DFT results

- orthorhombic Al8Y3Zn3 in Immm, No. 71: DFT (r2SCAN) enthalpy of formation -0.40 eV atom⁻¹
- orthorhombic Cu5RbS3 in Pmma, No. 51, elements: metals: r2SCAN+rVV10 (remark: another defect is cheaper) energy cost of the most favourable interchange of two atoms of different species 3.33 eV
- HfB2O5 in P21/c: PBE+D3 elastic stiffness coefficient c33 435 GPa, elastic stiffness coefficient c44 149 GPa, elastic stiffness coefficient c66 126 GPa
- rhombohedral Mg4Mn9O13 in R3m, No. 160: r2SCAN+U first-neighbor distance r(Mg–O) 2.13 Å, first-neighbor distance r(Mn–O) 2.21 Å